DFT results

crystal & space group & functional & result \\
\hline
Sc8As4Se3 & C2/m, No. 12 & r2SCAN with the coupling to phonons & γ (r2SCAN, with SOC correction if any) 22.39 mJ/(mol K²) \\
ullmannite-type PdSbS & - & Eliashberg theory (on r2SCAN's linear response, with PBEsol's spin-orbit correction) & γ (r2SCAN, with SOC correction if any) 2.89 mJ/(mol K²); superconducting transition temperature from anisotropic Eliashberg theory in r2SCAN, including any correction for spin-orbit coupling 0.0 K; electron-phonon mass enhancement parameter λ 0.26; isotropic Migdal–Eliashberg critical temperature 0.0 K; λ⟨ω²⟩ (r2SCAN, with any SOC correction) 134 meV²; ω_log (r2SCAN, with any SOC correction) 18.2 meV \\
half-Heusler SnAuMg & - & Eliashberg theory (on r2SCAN's linear response, with PBEsol's spin-orbit correction) & γ (r2SCAN, with SOC correction if any) 3.13 mJ/(mol K²); superconducting transition temperature from anisotropic Eliashberg theory in r2SCAN, including any correction for spin-orbit coupling 0.0 K; r2SCAN electron-phonon coupling constant λ including any spin-orbit correction 0.32; r2SCAN superconducting transition temperature from isotropic Eliashberg theory including any spin-orbit correction 0.0 K; twice the first moment of the Eliashberg function α²F(ω) 85.8 meV²; ω_log (r2SCAN, with any SOC correction) 12.3 meV \\
BaN & C2/m, No. 12 & r2SCAN with the coupling to phonons & γ (r2SCAN, with SOC correction if any) 5.76 mJ/(mol K²) \\